{"formula": "cubic double perovskite Ba2O6ScTa", "xc": "SevenNet-0 (machine-learned potential)", "cell volume V [Å³]": 575.5, "number of formula units Z": 4}
{"formula": "trigonal CLu2N2O2", "sg": "P-3m1", "xc": "r²SCAN", "cell volume V [Å³]": 91.56, "number of formula units Z": 1}
{"formula": "BaAu2Zn3", "sg": "C2/m", "xc": "r²SCAN", "cell volume V [Å³]": 522.2, "number of atoms in the cell": 24}
{"formula": "tetragonal C2HfTi", "sg": "P4/mmm", "xc": "MACE-MPA-0 (machine-learned potential)", "cell volume V [Å³]": 46.29, "number of formula units Z": 1}
{"formula": "hexagonal AgGa4", "sg": "P-6m2", "xc": "LDA", "cell volume V [Å³]": 170.0, "number of formula units Z": 2}
{"formula": "monoclinic In2MgSe2Te2", "sg": "C2", "xc": "LDA", "cell volume V [Å³]": 418.6, "number of atoms in the cell": 14}
{"formula": "ferroelectric sodium nitrite", "xc": "PET-OMat-S (machine-learned potential)", "cell volume V (Z = 2) [Å³]": 110.9, "volume per atom [Å³]": 13.86}
{"formula": "tetragonal H2NiTi2", "sg": "I4/mmm", "xc": "GGA-PBEsol", "cell volume V (10 atoms) [Å³]": 94.16, "volume per atom [Å³]": 9.416}
{"formula": "trigonal SSeZn2", "sg": "P3m1", "xc": "PW91", "cell volume V [Å³]": 173.1, "number of formula units Z": 2}
{"formula": "rock-salt lead monotelluride", "xc": "r²SCAN", "cell volume V (8 atoms) [Å³]": 279.4}
{"formula": "trigonal CaMn2P2", "sg": "P-3m1", "xc": "r²SCAN", "cell volume V [Å³]": 88.98, "number of formula units Z": 1}
{"formula": "monoclinic AlAsGa3In4N7", "sg": "Pm", "xc": "PET-MAD-S 1.6 (machine-learned potential)", "cell volume V [Å³]": 229.7, "number of atoms in the cell": 16}
{"formula": "tetragonal Rb4Se4Si", "sg": "P4_2/nmc", "xc": "r²SCAN+rVV10", "cell volume V (Z = 2) [Å³]": 627.3}
{"formula": "monoclinic NiTc9", "sg": "P2_1/m", "xc": "r²SCAN", "cell volume V [Å³]": 276.4, "number of formula units Z": 2}
{"formula": "Tl3AsSe3", "sg": "R3m", "xc": "rSCAN", "cell volume V (hexagonal axes, 21 atoms) [Å³]": 633.1}
{"formula": "Mg4Ag2Au4InHg", "sg": "P2/m", "xc": "HSE", "cell volume V (Z = 1) [Å³]": 221.7, "volume per atom [Å³]": 18.47}
{"formula": "monoclinic NbS4V", "sg": "C2/m", "xc": "r²SCAN+D3(BJ)", "cell volume V [Å³]": 443.0, "number of atoms in the cell": 24}
{"formula": "hexagonal Mo3NaTe3", "sg": "P6_3/m", "xc": "r²SCAN", "cell volume V (Z = 2) [Å³]": 352.0}
{"formula": "Pb4SiGe3", "sg": "P3m1", "xc": "r²SCAN", "cell volume V [Å³]": 250.7, "number of atoms in the cell": 8, "volume per atom [Å³]": 31.34}
{"formula": "tetragonal BaCaO6Ti2", "sg": "P4/mmm", "xc": "r²SCAN", "cell volume V [Å³]": 120.8, "number of formula units Z": 1, "volume per atom [Å³]": 12.08}
{"formula": "orthorhombic PSY", "sg": "Pnma", "xc": "r²SCAN", "cell volume V (12 atoms) [Å³]": 236.1, "volume per atom [Å³]": 19.67}
{"formula": "tetragonal AsCuGa2S2", "sg": "I-4m2", "xc": "PET-MAD-S 1.6+D3(BJ) (machine-learned potential)", "cell volume V (12 atoms) [Å³]": 237.1}
{"formula": "rhombohedral Ba2LaO6Ta", "sg": "R-3", "xc": "GGA-PBEsol", "cell volume V (hexagonal axes, Z = 3) [Å³]": 475.7}
{"formula": "cubic MgO4Zn3", "sg": "P-43m", "xc": "rigid-ion Morse (force field)", "cell volume V [Å³]": 94.14, "number of formula units Z": 1, "volume per atom [Å³]": 11.77}
{"formula": "rhombohedral Co6Ta7", "sg": "R-3m", "xc": "r²SCAN", "cell volume V (hexagonal axes, Z = 3) [Å³]": 549.3}
{"formula": "Na3VB6O13", "sg": "P212121", "xc": "revPBE+D3", "cell volume V [Å³]": 983.5, "number of atoms in the cell": 92}
{"formula": "TiAs2O5", "sg": "C2", "xc": "HSE", "cell volume V [Å³]": 345.6, "number of formula units Z": 2}
{"formula": "tetragonal ordered Mg0.5Hg0.25Cd0.25Se", "sg": "I-4", "xc": "r²SCAN+rVV10", "cell volume V [Å³]": 436.6, "number of atoms in the cell": 16}
{"formula": "tetragonal GePrTi", "sg": "P4/nmm", "xc": "r²SCAN", "cell volume V [Å³]": 138.8, "number of formula units Z": 2, "volume per atom [Å³]": 23.14}
{"formula": "monoclinic As2Ga6NP2Sb", "sg": "Pm", "xc": "PET-OMAD-S (machine-learned potential)", "cell volume V [Å³]": 245.4, "number of formula units Z": 1}
{"formula": "monoclinic Ca2GePd6", "sg": "C2/m", "xc": "r²SCAN", "cell volume V (Z = 2) [Å³]": 324.0}
{"formula": "rhombohedral GaO3Sc", "sg": "R-3", "xc": "GGA-PBEsol", "cell volume V (hexagonal axes, 30 atoms) [Å³]": 319.3}